DFT results

Crystal, Symmetry, Case, Theory, Result, experiment
CaHfCu2, "P4/mmm, No. 123", -, DFT (r2SCAN), energy above hull 82 meV/atom; cohesive energy 4.13 eV/atom; states at Fermi level 0.63 per eV per atom; unenhanced Sommerfeld coefficient 5.92 mJ/(mol K²); density 7.48 g/cm³; formation energy with spin-orbit coupling -0.071 eV/atom, -
Sc3Al5, "Pnma, No. 62", -, DFT (r2SCAN), energy above hull 50 meV/atom; cohesive energy 4.22 eV/atom; states at Fermi level 0.49 per eV per atom; unenhanced Sommerfeld coefficient 9.36 mJ/(mol K²); density 3.00 g/cm³, -
AlSb, Pm-3n, -, "a learned potential, harmonic, on a structure that the potential relaxed and DFT didn't", ratio of the lowest phonon gap's upper edge to its lower (1 if there is no gap) by a learned potential 1.5; zero-point energy by a learned potential 36.0 meV per atom; vibrational entropy at 298 K by a learned potential 67.4 J/(mol K), "AlSb (zincblende, F-43m): standard entropy = 63 J/(mol K) (298 K)"
La2TeO6, "P212121, No. 19", -, DFT (r2SCAN), isochoric heat capacity (50 K) 34.2 J/(mol K); isochoric heat capacity (100 K) 80.1 J/(mol K); isochoric heat capacity (200 K) 142.2 J/(mol K); isochoric heat capacity (298 K) 175.5 J/(mol K); isochoric heat capacity (600 K) 209.7 J/(mol K); isochoric heat capacity (1000 K) 218.7 J/(mol K), -
Rb2MnCl4, "I4/mmm, No. 139", -, r2SCAN+U+rVV10, vibrational entropy (50 K) 51.1 J/(mol K); vibrational entropy (100 K) 126.7 J/(mol K); vibrational entropy (200 K) 230.3 J/(mol K); vibrational entropy (298 K) 296.8 J/(mol K); vibrational entropy (600 K) 416.5 J/(mol K); vibrational entropy (1000 K) 504.7 J/(mol K), -
ordered Ta0.5Nb0.5CoP, "Pmn21, No. 31", -, PBEsol+DMFT, electronic heat capacity coefficient γ 6.609 mJ/(mol K²), -
Sc2MgAg3, P-3m1, -, DFT (r2SCAN), energy above hull 4 meV/atom; cohesive energy 3.32 eV/atom; states at Fermi level 0.63 per eV per atom; unenhanced Sommerfeld coefficient 8.88 mJ/(mol K²); density 6.29 g/cm³, -
Hf2S3, Cc, -, DFT (r2SCAN), energy above hull 3 meV/atom; cohesive energy 6.08 eV/atom; states at Fermi level 0.42 per eV per atom; unenhanced Sommerfeld coefficient 4.95 mJ/(mol K²); density 7.55 g/cm³; formation energy with spin-orbit coupling -1.758 eV/atom, -
Co3Sn3As4, "C2/c, No. 15", -, "PET-MAD, harmonic, at constant volume, on a structure that the potential relaxed and DFT didn't", harmonic heat capacity at 298 K by a learned potential 233 J/(mol K), -
ZrCoGa, "P-62m, No. 189", -, "r2SCAN, harmonic", "vibrational entropy at 298 K by r2SCAN 93.9 J/(mol K); highest phonon at Γ without the LO shift by r2SCAN 240 cm⁻¹; most imaginary phonon (negative, or 0 if there is none) by r2SCAN 0 cm⁻¹; lowest optical phonon at Γ (negative if imaginary) by r2SCAN 115 cm⁻¹; mean phonon frequency by r2SCAN 174 cm⁻¹; zero-point energy by r2SCAN 32.3 meV per atom", -
Na6AgCl8, "Fm-3m, No. 225", -, DFT (r2SCAN), energy above hull 16 meV/atom; cohesive energy 3.08 eV/atom; states at Fermi level 0.42 per eV per atom; unenhanced Sommerfeld coefficient 14.8 mJ/(mol K²); density 2.53 g/cm³, -
La2FeNi3As4, "P-4m2, No. 115", -, DFT (r2SCAN), cohesive energy 4.66 eV/atom; states at Fermi level 0.53 per eV per atom; unenhanced Sommerfeld coefficient 12.6 mJ/(mol K²); density 7.77 g/cm³, -
2H-AuAlO2, -, -, DFT (r2SCAN), lowest optical phonon at the zone centre (negative if imaginary) 58.98 cm⁻¹; mean linear thermal expansion coefficient at 300 K 6.684 10⁻⁶/K; thermal expansion coefficient across the c axis at 300 K 7.728 10⁻⁶/K; thermal expansion coefficient along the c axis at 300 K 4.596 10⁻⁶/K; mean Grüneisen parameter at 300 K 1.415; heat capacity at constant pressure at 300 K 73.96 J/(mol K), -
Sc2HfPd, "P4/mmm, No. 123", with the lattice vectors of Sc2HfCu, PBEsol+DMFT, electronic heat capacity coefficient γ 12.660 mJ/(mol K²), -
GdOsB2, Pnma, -, DFT (r2SCAN), energy above hull 0.0 meV/atom; cohesive energy 6.68 eV/atom; states at Fermi level 0.40 per eV per atom; unenhanced Sommerfeld coefficient 3.76 mJ/(mol K²); density 12.13 g/cm³; formation energy with spin-orbit coupling -0.555 eV/atom, -
TiTa2W, "Immm, No. 71", -, PBEsol+DMFT, electronic heat capacity coefficient γ 10.784 mJ/(mol K²), -